Calculated properties

DFT-r2SCAN predicts that Ba2H6Ru(111) (Fm-3m) (outermost layer Ba, subsurface 3 H, from the bulk band edges) has a surface EA of 0.75 eV.
DFT-r2SCAN gives 6H-SeZn(10-10) (outermost layer a half-occupied layer of SeZn, subsurface SeZn, from the bulk band edges) a surface EA of 4.14 eV. Experimentally, SeZn (F-43m) has a surface electron affinity of 4.09 eV (approximate value).
HISS+SOC predicts that the (100) surface of Rb2MgCl2I2 (I4/mmm) (5.1 Å film) has a surface EA of 1.72 eV.
DFT-HSE06 predicts that O6V2Zn(110) (Pbcn) (outermost layer O, subsurface O and V, from the bulk band edges) has a surface EA of 6.02 eV.
DFT-HSE06 predicts that a (100) film of Fr2SnI4 (about 9 Å thick (on the ordered crystal's own axes)) has an EA of 3.22 eV.
DFT-HSE06 predicts that the (31-1) surface of BaSrCa2Te4 (P2/m) (ending in SrCaTe2 (out of BaSrCa2Te4) over BaSrCa2Te4, from the bulk band edges) has a surface EA of 2.68 eV.
BLYP+D3 gives Ag3AsS4(100) (Pmn2_1) (3.9 Å film) a surface EA of 3.49 eV.
DFT-r2SCAN gives the (010) surface of Cu2HgGeS3Se (Cm) (3.9 Å film) a surface EA of 4.77 eV.
DFT-r2SCAN predicts that AgO3Ta(100) (P4/mbm) (outermost layer O, subsurface AgTaO, from the bulk band edges) has a surface EA of 4.29 eV.
rVV10 gives MgO5Si2(001) (Cmcm) (19.2 Å film) a surface EA of 4.00 eV.
DFT-HSE06 gives La10S19(101) (P4_2/n) (outermost layer S (out of LaS), subsurface a half-occupied layer of S, La (out of LaS) and LaS, from the bulk band edges) a surface EA of 3.88 eV.
DFT-r2SCAN predicts that Al2Fe(010) (Fddd) (outermost layer Al, subsurface Fe, from the bulk band edges) has a surface EA of 4.50 eV.
DFT-HSE06 predicts that the (010) surface of Ba3Zn6Si4TeO20 (C2/m) (ending in half a plane of O over Si2O4, from the bulk band edges) has a surface EA of 3.20 eV.
DFT-HSE06 predicts that the (101) surface of C9H7NaO7 (P-1) (ending in O over H, from the bulk band edges) has a surface EA of 2.97 eV.
DFT-HSE06 predicts that Ba3O9Sc4(0001) (R-3) (outermost layer Sc, subsurface 3 O, from the bulk band edges) has a surface EA of -2.21 eV.
DFT-r2SCAN predicts that CuHfSe3Tl(010) (Cmcm) (outermost layer a half-occupied layer of Tl, subsurface 2 Se, from the bulk band edges) has a surface EA of 3.20 eV.
DFT-HSE06 gives the (10-10) surface of wurtzite MgTe (P63mc) (ending in MgTe over MgTe, from the bulk band edges) a surface EA of 3.05 eV.
DFT-PBEsol gives C4Si3Ti(010) (Cm) (7.8 Å film) a surface EA of 3.85 eV.
DFT (LDA) predicts that MgO6Ti3(11-20) (R-3) (7.7 Å film) has a surface EA of 4.19 eV.
DFT-HSE06 gives AsMnO8Y2(110) (I-4m2) (outermost layer 2 O, subsurface YMn, from the bulk band edges) a surface EA of 4.81 eV.
DFT-HSE06 predicts that the (101) surface of Ba2GeS4 (Pnma) (ending in 2 S over Ba, S and Ge, from the bulk band edges) has a surface EA of 2.11 eV.
DFT-HSE06 gives the (100) surface of matlockite-type BaFI (P4/nmm) (11.5 Å film) a surface EA of 1.30 eV.
DFT-r2SCAN gives BCa2HN2(210) (Pnma) (outermost layer N, subsurface H, from the bulk band edges) a surface EA of 1.22 eV.
DFT-r2SCAN gives La3O3Sb(010) (C2/m) (outermost layer La3O3Sb, subsurface La3O3Sb, from the bulk band edges) a surface EA of 1.62 eV.